DFT results

compound; symmetry; theory; ⟨ε2^inter⟩ (800–2500 nm)
PdPt2Cu; R-3m; DFT-r2SCAN; 52